* ordered Hf0.5Zr0.5O2 (P-1), F-on-O substitution, atomic position 2i: 0.43, 0.17, 0.34: r2SCAN with HSE06 band edges (remark: further charges may be stable) ZPL energy for hole capture by the 0 charge state 4.88 eV, Franck-Condon shift d_FC for capture of a hole by a center of charge 0 0.70 eV, average phonon energy for hole capture in charge state 0 71 meV, lower-bound Huang-Rhys factor for capture of a hole by the defect with charge 0 9.9, classical hole capture barrier from the configuration coordinate diagram (initial charge 0) 6.19 eV, peak emission energy E_em for hole capture at charge 0 (if radiative) 4.17 eV
* KS2O3 (Cc), H in an interstitial position: r2SCAN with HSE06 band edges ZPL energy for hole capture by the -1 charge state 2.61 eV, Franck-Condon shift d_FC for capture of a hole by a center of charge -1 0.78 eV, average phonon energy for hole capture in charge state -1 61 meV, lower-bound Huang-Rhys factor for capture of a hole by the defect with charge -1 12.8, classical hole capture barrier from the configuration coordinate diagram (initial charge -1) 1.07 eV, peak emission energy E_em for hole capture at charge -1 (if radiative) 1.83 eV